Task: estimate the r²SCAN result for ZrVIr intermetallic in Amm2.
Answer: cell volume V (24 atoms) 397.2 Å³